Simulation summary

## KNaSO4 (space group P3m1, No. 156)
HSE06 results
theoretical band gap E_g: 7.22 eV

## BaRhRuSn2 (space group P4/nmm, No. 129)
HISS results
theoretical band gap E_g: 0.00 eV

## Ir3Rh3Pt2Al8 (space group C2/m, No. 12)
MS1 results
theoretical band gap E_g: 0.00 eV

## zinc-blende ZnPo
HSE06+D3 results
theoretical band gap E_g: 0.62 eV